Formula, Symmetry, System, expt., Theory, Remark, Result
amorphous MgO-doped Ga2O3 (16.5 mol% MgO), -, -, -, r2SCAN+rVV10, a learned potential made the glass, mass density (ρ) 5.037 g cm⁻³; Young's modulus of elasticity 117.800 GPa; average cation CN 4.613; mean bond length ⟨d⟩ 1.905 Å; formation energy per atom -2.070 eV per atom
Ba2PdZn, #160, -, -, rev-vdW-DF2, -, calculated density 5.06 g cm⁻³; formation energy with respect to competing phases -20 meV per atom; N(EF) 0.58 per eV per atom
silicon diselenide, #186, -, SiSe2 (Ibam): density = 3.65 g/cm³, r2SCAN+rVV10, -, calculated density 4.742 g cm⁻³; average nearest-neighbor distance 2.464 Å; cell parameter a 3.485 Å; lattice constant c 12.39 Å; avg. NN distance at the Si site (6 neighbors) 2.464 Å
"amorphous Al2O3-MgO-SiO2 (25 mol% MgO and 8.3 mol% SiO2, balance Al2O3)", -, -, -, r2SCAN+rVV10, a learned potential made the glass, mass density (ρ) 3.070 g cm⁻³; Young's modulus of elasticity 144.821 GPa; average cation CN 4.533; mean bond length ⟨d⟩ 1.832 Å; formation energy per atom -3.180 eV per atom
Bi12AlO20, I23, -, -, r2SCAN meta-GGA, -, calculated density 9.19 g cm⁻³
amorphous Al2O3-doped ZrO2 (22 mol% Al2O3), -, -, -, r2SCAN+rVV10, a learned potential made the glass, mass density (ρ) 4.871 g cm⁻³; Young's modulus of elasticity 140.249 GPa; average cation CN 5.882; mean bond length ⟨d⟩ 2.040 Å; formation energy per atom -3.518 eV per atom
delafossite LuAgO2, -, -, -, r2SCAN meta-GGA, -, calculated density 8.31 g cm⁻³; formation energy with respect to competing phases -4 meV per atom; cohesive energy (E_coh) 5.66 eV per atom
YSb3O9, #11, -, -, r2SCAN meta-GGA, -, calculated density 6.25 g cm⁻³; formation energy with respect to competing phases -17 meV per atom; cohesive energy (E_coh) 4.86 eV per atom
"amorphous SiO2-Bi2O3-TiO2-TeO2 (32.2 mol% SiO2, 22.2 mol% TiO2 and 11.1 mol% Bi2O3, balance TeO2)", -, -, -, r2SCAN+rVV10, a learned potential made the glass, mass density (ρ) 4.952 g cm⁻³; Young's modulus of elasticity 57.051 GPa; average cation CN 4.486; mean bond length ⟨d⟩ 1.943 Å; formation energy per atom -2.156 eV per atom
amorphous Se47As31Si14Ge8, -, -, -, a learned potential, -, mass density (ρ) 3.834 g cm⁻³; number of atoms per unit volume 32.945 atoms/nm³; average coordination number 2.757
AuAl, #63, -, "AuAl (monoclinic B31, P21/m): density = 10.7 g/cm³", r2SCAN meta-GGA, -, calculated density 11.05 g cm⁻³; cohesive energy (E_coh) 3.87 eV per atom; N(EF) 0.244 per eV per atom
BiFe3O6, #14, -, -, r2SCAN+U+rVV10, -, calculated density 6.90 g cm⁻³; formation energy with respect to competing phases 43 meV per atom
amorphous Si39S36Ge25, -, -, -, r2SCAN+rVV10, a learned potential made the glass, mass density (ρ) 2.984 g cm⁻³; Young's modulus of elasticity 60.130 GPa; average coordination number 3.260; mean bond length ⟨d⟩ 2.314 Å; formation energy per atom -0.180 eV per atom
Mg3Co2Ru, #164, -, -, r2SCAN meta-GGA, -, calculated density 5.32 g cm⁻³; formation energy with respect to competing phases 209 meV per atom; cohesive energy (E_coh) 3.33 eV per atom; N(EF) 0.41 per eV per atom
BaCaY4O8, F-43m, -, -, r2SCAN meta-GGA, -, calculated density 4.683 g cm⁻³; average nearest-neighbor distance 2.299 Å; cell parameter a 9.787 Å; average distance d_avg from Ba to the 4 nearest atoms 2.474 Å; average distance d_avg from Ca to the 4 nearest atoms 2.336 Å
Ba2MgIn7, #115, -, -, r2SCAN meta-GGA, -, calculated density 6.15 g cm⁻³
Ti2GeWN6, R-3m, -, -, r2SCAN meta-GGA, -, calculated density 6.32 g cm⁻³; cohesive energy (E_coh) 5.57 eV per atom
ordered Zr2.5Ti0.5N, #63, -, -, r2SCAN meta-GGA, -, calculated density 6.33 g cm⁻³; formation energy with respect to competing phases 23 meV per atom; cohesive energy (E_coh) 6.37 eV per atom; N(EF) 0.56 per eV per atom
ordered Ga0.75Al0.25N, #121, -, -, r2SCAN meta-GGA, -, calculated density 5.45 g cm⁻³; formation energy with respect to competing phases 11 meV per atom; cohesive energy (E_coh) 4.79 eV per atom
Ce2Ni5Ga5, #47, -, -, r2SCAN meta-GGA, -, calculated density 8.29 g cm⁻³; formation energy with respect to competing phases 6 meV per atom; cohesive energy (E_coh) 4.32 eV per atom; N(EF) 0.85 per eV per atom
ZrFe4Si2, P42/mnm, no spin, ZrFe4Si2 (P42/mnm): density = 6.63 g/cm³, r2SCAN meta-GGA, -, calculated density 7.17 g cm⁻³; cohesive energy (E_coh) 4.98 eV per atom; N(EF) 1.244 per eV per atom
In2MoO5, Immm, -, -, r2SCAN+U, -, calculated density 5.84 g cm⁻³; formation energy with respect to competing phases 208 meV per atom; N(EF) 0.05 per eV per atom
Pt2MoO7, #14, -, -, r2SCAN meta-GGA, -, calculated density 8.99 g cm⁻³; formation energy with respect to competing phases 88 meV per atom; cohesive energy (E_coh) 4.78 eV per atom
Pt2NiAg3, C2/m, -, -, r2SCAN meta-GGA, -, calculated density 13.99 g cm⁻³; average nearest-neighbor distance 2.696 Å; cell parameter a 9.522 Å; b 2.779 Å; lattice constant c 7.688 Å; conventional-cell β 115.6 °